Computed values

Q: What does DFT (r2SCAN) give for Cr3C2 [Pnma]?
A: The real relative permittivity (n² − k²) at 633 nm is 8.3 and the optical dielectric constant (imaginary part, 633 nm) is 30.

Q: What does DFT (r2SCAN) give for Mn2NbSn [Fm-3m, cubic] (element: Sn)?
A: The mean screening shift of the Sn 3d5/2 core level is 0.30 eV.

Q: What does DFT (r2SCAN) give for NbIr5 [Cmmm]?
A: The bulk elastic modulus is 344 GPa.

Task: estimate the DFT (r2SCAN) result for Sc2Nb4In3C3 [C2/c, monoclinic].
Answer: 5p orbital population per In atom (occupied states) 2.2, occupied In 5p band center relative to the Fermi level -2.86 eV, 2p orbital population per C atom (occupied states) 3.2 and occupied C 2p band center relative to the Fermi level -4.07 eV

Q: What does r2SCAN+rVV10 give for Rb5Gd2Sc3O10 [C2/m, monoclinic]?
A: The bulk elastic modulus is 99 GPa.

Q: What does DFT (r2SCAN) give for Ti6MnP2 [P-62m]?
A: The net magnetization is 0.36 μ_B/atom.

Q: What does DFT (PBEsol) give for Cd3ZnSe4 [Amm2, orthorhombic] (strained +3.6% in shear between [010] and [100])?
A: The lowest zone-center optical phonon frequency (negative if imaginary) is 32.49 cm^-1.

Q: What does r2SCAN+U give for AlTi2VO6 [P1]?
A: The single-crystal elastic constant C45 is -5.3 GPa, the single-crystal elastic constant C46 is -9.9 GPa and the single-crystal elastic constant C56 is 8.0 GPa.

Task: estimate the hybrid DFT (HSE06) result for ScNi2Ga [Cmcm, orthorhombic].
Answer: calculated band gap 0.00 eV

Q: What does DFT (PBEsol) give for Zr2N2O [I4/mmm, tetragonal] (remark: doubtful)?
A: The electron effective mass m* is 0.32 m_e.

Task: estimate the r2SCAN shifted to the HSE06 gap result for Sr(BF4)2 [C2/m, monoclinic].
Answer: refractive index along the b axis at 589 nm 1.39, RI at 589 nm (vibration direction 39° from a) 1.39 and refractive index n for 589 nm light polarised at 15° to the c axis 1.40

Q: What does r2SCAN+rVV10 give for K3Ag2PdCl9 [P-3m1, trigonal]?
A: The ρλ figure of merit along the worst transport axis is 88.7 ×10⁻¹⁶ Ω m².

Q: What does DFT (r2SCAN) give for NdFeSi [P4/nmm, tetragonal]?
A: The plasma frequency is 1.94 eV, the rms band velocity at the Fermi level is 2.07 ×10⁵ m/s, the figure of merit ρ0λ is 31.0 ×10⁻¹⁶ Ω m², the smallest intraband plasma frequency is 1.78 eV, the maximum plasma frequency is 2.21 eV and the product of bulk resistivity and mean free path (ρ0λ) along the optimal axis is 25.0 ×10⁻¹⁶ Ω m².

Task: estimate the DFT (r2SCAN) result for AgCu6 [R-3].
Answer: a-axis length 6.850 Å and c-axis length 6.361 Å

Q: What does DFT (r2SCAN) give for Fe3N3H2 [Cmcm, orthorhombic]?
A: The density ρ is 4.47 g/cm3, the signed distance to the hull of all other phases (positive above) is 116 meV per atom and the E_coh is 4.22 eV/atom.

Q: What does DFT (r2SCAN) give for Cu3NbSe2S2 [Cmm2, orthorhombic]?
A: The formation energy relative to the convex hull is 0.0 meV per atom, the E_coh is 4.30 eV/atom and the density ρ is 4.85 g/cm3.